Computed values

Formula, Space group, Theory, Result
rock-salt lithium bromide, Fm-3m, optB86b-vdW, unit cell volume (8 atoms) 162.2 Å³; volume per atom 20.27 Å³
trigonal Ta2CN, P-3m1, HSEsol+SOC, unit cell volume (Z = 2) 87.49 Å³
tetragonal anhydrous magnesium sulfate (MgSO4), I4_1/a, r2SCAN, unit cell volume (24 atoms) 275.3 Å³
monoclinic TaTl2Na3Se6, C2/m, r2SCAN+rVV10, unit cell volume (Z = 2) 589.7 Å³; volume per atom 24.57 Å³